Calculated properties

compound, space group, theory, formation energy referenced to the Cmmm phases of Rb4Br3I and Cs4Br3I [meV/atom]
CsRb3Br3I, Amm2, AM05, 4.764